According to r²SCAN+rVV10, O1 S2 Sn1 Y1 (P4/nmm) has an energy above hull of 73 meV/atom, a cohesive energy of 5.33 eV/atom, a states at Fermi level of 0.13 per eV per atom, an unenhanced Sommerfeld coefficient of 1.55 mJ/(mol K²), a density of 4.78 g/cm³ and a formation energy with spin-orbit coupling of -1.969 eV/atom.
According to r²SCAN, SrAu2Ga2 (I4/mmm) has an energy above hull of 31 meV/atom, a cohesive energy of 3.47 eV/atom, a states at Fermi level of 0.47 per eV per atom, an unenhanced Sommerfeld coefficient of 5.50 mJ/(mol K²), a density of 9.57 g/cm³ and a formation energy with spin-orbit coupling of -0.619 eV/atom.
According to r²SCAN, Cu1 La1 Si1 (P-6m2) has an energy above hull of 12 meV/atom, a cohesive energy of 4.82 eV/atom, a states at Fermi level of 0.51 per eV per atom, an unenhanced Sommerfeld coefficient of 3.63 mJ/(mol K²) and a density of 5.96 g/cm³.
At the r²SCAN level, Co1 Fe7 (P2/m) shows an energy above hull of 17 meV/atom, a cohesive energy of 4.72 eV/atom, a states at Fermi level of 0.63 per eV per atom, an unenhanced Sommerfeld coefficient of 11.84 mJ/(mol K²) and a density of 8.06 g/cm³.